DFT results

When electrons in the conduction band of orthorhombic ordered Hg0.5Zn0.5Te (space group No. 31) is calculated with r2SCAN + SOC (remark: The undoped crystal's own electrons and holes change the coefficient by 10 μV/K or more up to 10¹⁸ per cm³ at 900 K, and the second set's often at heavier doping and lower temperature too. Those values hang on the gap, and on giving electrons and holes the same relaxation time. r2SCAN usually makes a gap too narrow. HSE06 gives these bands a gap of 0.72 eV), the maximum PF/τ at 600 K with a Seebeck coefficient of at least 100 μV/K in magnitude is 2.2 ×10¹⁰ W/(m K² s) and the maximum PF/τ at 900 K with a Seebeck coefficient of at least 100 μV/K in magnitude is 4.6 ×10¹⁰ W/(m K² s).
We ran HSE06 + SOC on holes in LiYSe2 (space group R-3m) and found that its maximum PF/τ at 300 K with a Seebeck coefficient of at least 100 μV/K in magnitude is 6.7 ×10¹⁰ W/(m K² s).
We ran r2SCAN + SOC on holes in triclinic O12PRbS2Sb2 (space group No. 2) and found that its peak τ-scaled power factor σS²/τ at 300 K is 8.9 ×10¹⁰ W/(m K² s), its peak τ-scaled power factor σS²/τ at 600 K is 9.9 ×10¹⁰ W/(m K² s) and its peak τ-scaled power factor σS²/τ at 900 K is 11 ×10¹⁰ W/(m K² s).
When holes in cubic BiNa3 (space group No. 225) is calculated with HSE06 + SOC, the maximum PF/τ at 600 K with a Seebeck coefficient of at least 100 μV/K in magnitude is 21 ×10¹⁰ W/(m K² s).
We ran HSE06 + SOC on electrons in Ag2CuSbS4 (space group I-42m) and found that its maximum PF/τ at 300 K with a Seebeck coefficient of at least 100 μV/K in magnitude is 1.5 ×10¹⁰ W/(m K² s) and its maximum PF/τ at 600 K with a Seebeck coefficient of at least 100 μV/K in magnitude is 13 ×10¹⁰ W/(m K² s).
When electrons in the conduction band of double perovskite Ba2DyNbO6 is calculated with DFT-HSE06, the peak τ-scaled power factor σS²/τ at 300 K is 38 ×10¹⁰ W/(m K² s), the peak τ-scaled power factor σS²/τ at 600 K is 75 ×10¹⁰ W/(m K² s) and the peak τ-scaled power factor σS²/τ at 900 K is 110 ×10¹⁰ W/(m K² s).
We ran r2SCAN + SOC on electrons in the conduction band of rhombohedral BaFPt (space group No. 166) (remark: The undoped crystal's own electrons and holes change the coefficient by 10 μV/K or more up to 10¹⁸ per cm³ at 600 K and up to 10¹⁹ at 900 K, and the second set's often at heavier doping and lower temperature too. Those values hang on the gap, and on giving electrons and holes the same relaxation time. r2SCAN usually makes a gap too narrow. HSE06 gives these bands a gap of 0.75 eV) and found that its peak τ-scaled power factor σS²/τ at 300 K is 2.5 ×10¹⁰ W/(m K² s), its peak τ-scaled power factor σS²/τ at 600 K is 6.9 ×10¹⁰ W/(m K² s) and its peak τ-scaled power factor σS²/τ at 900 K is 21 ×10¹⁰ W/(m K² s).
We ran HSE06 + SOC on electrons in Ag2SiSe3 (space group Cmc21) and found that its peak τ-scaled power factor σS²/τ at 300 K is 1.7 ×10¹⁰ W/(m K² s), its peak τ-scaled power factor σS²/τ at 600 K is 4.6 ×10¹⁰ W/(m K² s) and its peak τ-scaled power factor σS²/τ at 900 K is 8.3 ×10¹⁰ W/(m K² s).
When electrons in the conduction band of cubic O7P2Ti (space group No. 205) is calculated with HSE06 + SOC, the peak τ-scaled power factor σS²/τ at 300 K is 12 ×10¹⁰ W/(m K² s), the peak τ-scaled power factor σS²/τ at 600 K is 18 ×10¹⁰ W/(m K² s) and the peak τ-scaled power factor σS²/τ at 900 K is 18 ×10¹⁰ W/(m K² s).
We ran HSE06 + SOC on holes in orthorhombic Ca2HfS4 (space group No. 65) and found that its peak τ-scaled power factor σS²/τ at 300 K is 11 ×10¹⁰ W/(m K² s), its peak τ-scaled power factor σS²/τ at 600 K is 31 ×10¹⁰ W/(m K² s) and its peak τ-scaled power factor σS²/τ at 900 K is 47 ×10¹⁰ W/(m K² s).
When electrons in the conduction band of tetragonal ordered Hg0.5Cd0.5Te (space group No. 122) is calculated with r2SCAN + SOC (remark: The undoped crystal's own electrons and holes change the coefficient by 10 μV/K or more up to 10¹⁸ per cm³ at 600 K and up to 10¹⁸ at 900 K, and the second set's often at heavier doping and lower temperature too. Those values hang on the gap, and on giving electrons and holes the same relaxation time. r2SCAN usually makes a gap too narrow. HSE06 gives these bands a gap of 0.48 eV), the maximum PF/τ at 300 K with a Seebeck coefficient of at least 100 μV/K in magnitude is 0.47 ×10¹⁰ W/(m K² s), the maximum PF/τ at 600 K with a Seebeck coefficient of at least 100 μV/K in magnitude is 1.7 ×10¹⁰ W/(m K² s) and the maximum PF/τ at 900 K with a Seebeck coefficient of at least 100 μV/K in magnitude is 3.4 ×10¹⁰ W/(m K² s).
We ran HSE06 + SOC on holes in orthorhombic ordered In0.5Al0.5N (space group No. 33) and found that its peak τ-scaled power factor σS²/τ at 300 K is 17 ×10¹⁰ W/(m K² s), its peak τ-scaled power factor σS²/τ at 600 K is 40 ×10¹⁰ W/(m K² s) and its peak τ-scaled power factor σS²/τ at 900 K is 54 ×10¹⁰ W/(m K² s).
We ran r2SCAN + SOC on electrons in the conduction band of tetragonal AlInSe4Zn (space group No. 82) and found that its peak τ-scaled power factor σS²/τ at 300 K is 3.1 ×10¹⁰ W/(m K² s), its peak τ-scaled power factor σS²/τ at 600 K is 11 ×10¹⁰ W/(m K² s) and its peak τ-scaled power factor σS²/τ at 900 K is 23 ×10¹⁰ W/(m K² s).
We ran r2SCAN + SOC on holes in Sr3B6O11F2 (space group P21) (remark: The holes are so heavy that they may hop rather than move in bands, which the calculation assumes) and found that its peak τ-scaled power factor σS²/τ at 300 K is 1.9 ×10¹⁰ W/(m K² s), its peak τ-scaled power factor σS²/τ at 600 K is 1.2 ×10¹⁰ W/(m K² s) and its peak τ-scaled power factor σS²/τ at 900 K is 0.91 ×10¹⁰ W/(m K² s).
We ran r2SCAN + SOC on holes in AgInSe2 (space group Pna21) (remark: The undoped crystal's own electrons and holes change the coefficient by 10 μV/K or more up to 10¹⁸ per cm³ at 600 K and up to 10¹⁹ at 900 K, and the second set's often at heavier doping and lower temperature too. Those values, of which some even have their sign reversed, hang on the gap, and on giving electrons and holes the same relaxation time. r2SCAN usually makes a gap too narrow. HSE06 gives these bands a gap of 0.99 eV) and found that its maximum PF/τ at 300 K with a Seebeck coefficient of at least 100 μV/K in magnitude is 5.0 ×10¹⁰ W/(m K² s).
We ran r2SCAN + SOC on holes in orthorhombic BiF7Ga2O (space group No. 44) and found that its peak τ-scaled power factor σS²/τ at 300 K is 32 ×10¹⁰ W/(m K² s), its peak τ-scaled power factor σS²/τ at 600 K is 43 ×10¹⁰ W/(m K² s) and its peak τ-scaled power factor σS²/τ at 900 K is 44 ×10¹⁰ W/(m K² s).